Computed values

Calculations on TiYSbO₆ (space group P312) with r2SCAN yield an E_form of -2.84 eV atom⁻¹.
With r2SCAN, we obtain for Al₁₀Si₂P₇ (space group I4̄m2) an E_form of -0.49 eV atom⁻¹.